Calculated properties

When rhombohedral Rb₂BeGeCl₆ [R3m] is calculated with HSE, the calculated energy band gap is 4.47 eV.
When cubic Ba₂PtZrO₆ [Fm3̄m] is calculated with r2SCAN+rVV10, the calculated energy band gap is 2.03 eV.
When cubic YNi₄In [F4̄3m] is calculated with GAM, the calculated energy band gap is 0.00 eV.
When tetragonal Ag₂BaSrSb₂ [P4̄m2] (on the lattice of Na2BaSrSb2) is calculated with DD-r2SCANH, the calculated energy band gap is 0.89 eV.
When tetragonal La₃Ga₂ [I4/mmm] is calculated with WC, the calculated energy band gap is 0.00 eV.
When Cs3AgF6 [I4/mmm] is calculated with HSE, the calculated energy band gap is 2.06 eV.
When K2Sn2S5 [C2/c] is calculated with B3LYP, the calculated energy band gap is 2.50 eV. Experiment gives it a band gap of 2.36 eV (monoclinic).
We ran HSE on orthorhombic KCeAuS₃ [Cmcm] and found that its calculated energy band gap is 1.80 eV.